delta-uranyl oxide by r2SCAN -> total magnetic moment 0.00 μB per formula unit
trigonal ScCuZnAsP (P3m1) by r2SCAN -> total magnetic moment 0.00 μB per formula unit
Ba3Pb2Si3O11 (P-6) by r2SCAN -> total magnetic moment 0.00 μB per formula unit
Fe4Pd2Pt3 (Fmm2) by MS1 (remark: doubtful: the cells may differ in a second way, such as a distortion that only some of them made, so their differences needn't come from the stated change; another spin order may be lower) -> total magnetic moment 14.33 μB per formula unit